calcite-type FeCO$_{3}$; PBE; spin moment of iron 3.38 Bohr magnetons [measured: ordered moment 5 μB (calcite type, for Fe, neutron diffraction)]